Computed values

compound, symmetry, functional, remark, result
AgF3, R-3c, hybrid DFT (HSE06), -, unit-cell volume (hexagonal axes) 365.8 Å³; number of atoms in the cell 24; volume per atom 15.24 Å³
GeTiO3, #99, DFT-PBEsol, -, unit-cell volume (Z = 1) 61.76 Å³
Na2AuInCl6, #1, r2SCAN+rVV10, -, unit-cell volume 249.8 Å³; number of formula units Z 1
calcium titanate (CaTiO3), #38, rigid-ion Morse (force field), doubtful, unit-cell volume 113.9 Å³; number of atoms in the cell 10; volume per atom 11.39 Å³
LiAg2VS3Se, #8, DFT (r2SCAN), -, unit-cell volume (Z = 2) 427.8 Å³
rhombohedral KNbO3, R3m, vdW-DF-cx, -, unit-cell volume (hexagonal axes) 197.9 Å³; number of formula units Z 3
Mn2CN, #187, DFT (r2SCAN), -, unit-cell volume 34.16 Å³; number of atoms in the cell 4
CsSiO6I, #149, DFT-PBEsol, -, unit-cell volume (9 atoms) 142.5 Å³
Hf3BSe3, #11, DFT-PBEsol, -, unit-cell volume (14 atoms) 270.1 Å³
CrSiSe3, #148, r2SCAN+rVV10, -, unit-cell volume (hexagonal axes) 660.3 Å³; number of formula units Z 6
HfTi2Se6, P-31m, r2SCAN+rVV10, -, unit-cell volume 208.3 Å³; number of formula units Z 1; volume per atom 23.15 Å³
wurtzite indium arsenide, -, PET-MAD-S 1.6 (machine-learned potential), -, unit-cell volume (Z = 2) 113.7 Å³
In3BP4, #38, DFT (r2SCAN), -, unit-cell volume (16 atoms) 350.2 Å³
ordered In0.75Ga0.25As0.5Sb0.5, #38, GAM, -, unit-cell volume 529.0 Å³; number of atoms in the cell 16
magnesium orthosilicate (Mg2SiO4), #55, DFT (r2SCAN), -, unit-cell volume (Z = 2) 122.6 Å³
Ta4NbWC2N4, #44, DFT (LDA), -, unit-cell volume 267.4 Å³; number of atoms in the cell 24
Zr2Co, #140, vdW-DF3-opt2, -, unit-cell volume 215.3 Å³; number of formula units Z 4
Cd3ZnSe4, I-42m, hybrid DFT (HSE06), -, unit-cell volume 438.4 Å³; number of formula units Z 2
half-Heusler HfPtSn, -, r2SCAN0, -, unit-cell volume (12 atoms) 252.1 Å³
YPt2Sn2, #11, DFT (r2SCAN), -, unit-cell volume 218.8 Å³; number of formula units Z 2; volume per atom 21.88 Å³
AgIn2Sn, #160, DFT-PBEsol, -, unit-cell volume (hexagonal axes) 594.5 Å³; number of formula units Z 6; volume per atom 24.77 Å³
Li2TiF6, P42/mnm, r2SCAN0, -, unit-cell volume 186.3 Å³; number of formula units Z 2
TiTaWCu, F-43m, PET-MAD-S 1.6 (machine-learned potential), -, unit-cell volume 246.7 Å³; number of formula units Z 4
CaInON, #29, hybrid DFT (HSE06), -, unit-cell volume 265.4 Å³; number of atoms in the cell 16
ordered SnS1.5Se0.25Te0.25, #160, PET-OMat-S (machine-learned potential), -, unit-cell volume (hexagonal axes) 935.4 Å³; number of atoms in the cell 36; volume per atom 25.98 Å³
ScMoC2, P63/mmc, DFT-PBEsol, -, unit-cell volume 86.92 Å³; number of atoms in the cell 8; volume per atom 10.86 Å³
Ge2BiInTe5, Cm, MACE-MPA-0 (machine-learned potential), -, unit-cell volume 599.9 Å³; number of formula units Z 2
In4Sn4BiSb3, #215, r2SCAN+rVV10+SOC, -, unit-cell volume 385.0 Å³; number of atoms in the cell 12
beta-hafnium nitride iodide, -, PET-OMat-S+D3(BJ) (machine-learned potential), -, unit-cell volume (hexagonal axes) 364.8 Å³; number of formula units Z 6
SrSiF, #12, hybrid DFT (HSE06), -, unit-cell volume 241.8 Å³; number of atoms in the cell 12
Ba2AlP2, Cmc21, DFT-PBEsol, -, unit-cell volume (Z = 4) 584.7 Å³
Ga(NO2)(NO3)4, #5, r2SCAN+rVV10, -, unit-cell volume (Z = 2) 485.2 Å³